First-principles data

We ran r²SCAN with spin–orbit coupling on hexagonal YCo2Ga3 in No. 191 and found that its Co orbital moment for magnetization along the c axis is 0.080 Bohr magnetons and its orbital moment per Co atom (M ∥ a) is 0.079 Bohr magnetons.